* Ba2I3Br [P-4m2]: rVV10 unit cell volume 270.9 Å³, number of formula units Z 1
* Tl$_2$BaFe$_3$F$_{12}$ [C2/m, No. 12]: r2SCAN+U unit cell volume (36 atoms) 580.3 Å³
* GaAlN$_2$ [R$\bar{3}$m, No. 166]: LDA unit cell volume (hexagonal axes) 209.3 Å³, number of formula units Z 6
* La$_2$RhCuC [P4/mmm, No. 123]: PBEsol unit cell volume (Z = 1) 104.9 Å³
* InGa$_4$AlN$_6$ [Cm, No. 8]: PBEsol unit cell volume (24 atoms) 284.2 Å³, volume per atom 11.84 Å³
* Mg$_2$Zr$_7$Pt [P4/mmm, No. 123]: r²SCAN unit cell volume 223.7 Å³, number of atoms in the cell 10, volume per atom 22.37 Å³
* TlErTe2 [R-3m]: r2SCAN+rVV10 unit cell volume (hexagonal axes) 401.2 Å³, number of formula units Z 3
* CsRb$_3$Te$_2$ [P$\bar{4}$m2, No. 115]: r2SCAN+D3(BJ) unit cell volume 317.0 Å³, number of formula units Z 1